crystal; symmetry; system; functional; remark; average strain perpendicular to the loading direction [%]
beta-cristobalite silicon(IV) oxide; I-42d; uniaxially strained by -2% along [110]; r²SCAN; -; 0.040
wurtzite cadmium(II) telluride; P6_3mc; uniaxially strained by -1% along [0001]; HSE; -; 0.281
CGe4Si5; R3m; uniaxially strained by -3% along [0001]; r²SCAN; -; 0.583
Sb4Se3; R-3m; uniaxially strained by -2% along [1-100]; r2SCAN+D3(BJ); -; 0.848
rubidium dibromoiodate (RbIBr2); R-3m; uniaxially strained by -1.2% along [0001]; HSE; -; 0.623
AlO3Pb; P-31m; uniaxially strained by -0.5% along [11-20]; HSE; -; 0.116
Al2BiP; I-42d; uniaxially strained by -3% along [001]; r²SCAN; -; 1.043
Al3Co3Cu; R3m; uniaxially strained by -1.5% along [0001]; GGA-PBEsol; doubtful; 0.371
AsB3N2; I-4m2; uniaxially strained by -1.2% along [001]; r²SCAN; -; 0.255
BaK2Mo2O8; R-3m; uniaxially strained by -2% along [1-100]; r²SCAN; -; 0.621
Co2Nb; P6_3/mmc; uniaxially strained by -0.5% along [0001]; GGA-PBEsol; -; 0.150
CoNi2Ga; P4/mmm; -1% uniaxial strain along [001]; r²SCAN; -; 0.405